Computed values

Task: estimate the PBE+D3(BJ) result for Ga2PAs [No. 8].
Answer: volume of the unit cell 346.0 Å³ and number of atoms in the cell 16

Task: estimate the HSE06 hybrid DFT result for Sn4GeSi3 [R3m].
Answer: volume of the unit cell (hexagonal axes) 660.6 Å³ and number of atoms in the cell 24

Task: estimate the r2SCAN meta-GGA result for BaPdSc2O6 [P-31m].
Answer: volume of the unit cell 159.4 Å³ and number of formula units Z 1

Q: What does PET-OMat-S (machine-learned potential) give for Pt3Pd2 [No. 139]?
A: The volume of the unit cell (10 atoms) is 154.3 Å³ and the volume per atom is 15.43 Å³.